First-principles data

formula & space group & case & method & remark & result \\
\hline
MgRu$_2$Si & Cmcm & - & r2SCAN meta-GGA & - & bulk elastic modulus 164 GPa \\
Ca$_3$B$_2$N$_4$ & Pnnm & nitrogen-site vacancy, lattice site 8h, frac. coords 0.23 0.41 0.16, in the growth limit where the defect forms most readily & r²SCAN with HSE06 band edges & further charges may be stable & defect formation energy at mid-gap 0.12 eV \\
Yb$_5$Fe$_4$Al$_{17}$Si$_6$ & P4/mmm & - & r2SCAN meta-GGA & - & NN Fe–Si separation 2.34 Å; NN Fe–Al separation 2.53 Å; minimum Al–Al interatomic distance 2.54 Å; NN Yb–Si separation 2.86 Å; NN Yb–Al separation 2.89 Å \\
AgB2AsO6 & C2/c & - & r²SCAN+rVV10 & - & effective mass of electrons 0.69 mₑ \\
La$_2$Rh$_3$IrSb$_4$ & P$\bar{4}$m2 & - & r2SCAN meta-GGA & - & zz component of the La electric-field-gradient tensor in its principal axis system 1.49 ×10²¹ V/m²; quadrupole asymmetry parameter for lanthanum 0.88; abs(C$_Q$) for La 7.42 MHz; highest zero-field quadrupole resonance frequency of the La nuclei 1.46 MHz \\
TaCu$_3$Po$_4$ & P$\bar{4}$3m & - & HSE06 hybrid DFT & - & calculated lowest direct bandgap 1.99 eV; calculated E$_{gap}$ with SO coupling 1.04 eV \\
MnFeRuGe & F$\bar{4}$3m & - & r2SCAN meta-GGA & metallic, and in good metals electrons carry most of the heat & Pugh ratio (K/G) 1.84; longitudinal elastic wave velocity (v$_l$) 5.47 km s⁻¹; transverse sound velocity 3.07 km s⁻¹; average sound velocity 3.42 km s⁻¹; T$_{Debye}$ 435 K; glass limit of κ$_{lat}$ 1.2 W/(m·K) \\
Cd$_3$NpO$_6$ & R$\bar{3}$ & - & r2SCAN meta-GGA & - & electron DOS effective mass 16 mₑ; effective density of states in the conduction band at 300 K 1.7e+21 per cm³; energy separation to the next conduction band of the same spin 0.00 eV; energy of the opposite-spin conduction band minimum above the CBM 0.04 eV; density of states effective mass of holes 24 mₑ; valence band effective density of states N$_v$ at 300 K 2.9e+21 per cm³ \\
Cs$_3$PaSn$_2$S$_6$ & C2/m & - & r²SCAN+SOC & - & spin splitting of the valence band 0.00 meV; valence-band spin-splitting strength α$_v$ 0.00 eV Å; conduction-band spin splitting Δ$_c$ 0.00 meV; linear spin-splitting coefficient of the conduction band 0.00 eV Å \\
BaLaAgSe$_2$S & Cmcm & barium-site vacancy, growth conditions giving the lowest defect formation energy & r²SCAN+rVV10 with HSE06 band edges & - & E$_{form}$ at the VBM (q = +2) 2.59 eV; E$_{form}$ at the VBM (q = -1) 2.90 eV; E$_{form}$ at the VBM (q = -2) 3.44 eV \\
Nb$_2$PdSe$_6$ & C2/m & - & r²SCAN+rVV10 & - & shear modulus G 22 GPa; Young's modulus (Y) 56 GPa \\
ScTiPbN & P$\bar{3}$m1 & ordered, space group P$\bar{3}$m1, 0% unlike pairs & r²SCAN+SOC & - & atomic volume 16.2 Å3/atom \\
SrNb$_2$O$_3$(PO$_4$)$_2$ & R$\bar{3}$m & positive charge carriers (holes) & HSE06+SOC & - & S (600 K, doping 1e+18 cm⁻³) 790 uV/K; S (600 K, doping 1e+19 cm⁻³) 592 uV/K; S (600 K, doping 1e+20 cm⁻³) 393 uV/K; S (600 K, doping 1e+21 cm⁻³) 192 uV/K \\
V$_2$IrC & P6$_3$/mmc & - & r2SCAN meta-GGA & - & bulk elastic modulus 293 GPa \\
SrHfIrAl & F$\bar{4}$3m & - & r2SCAN meta-GGA & without LO-TO splitting & top zone-centre optical mode 270 cm^-1 \\
Hf6BP2 & P-62m & - & r2SCAN meta-GGA & - & interband ε$_2$ at 3 eV 11; interband ε$_2$ at 5 eV 13 \\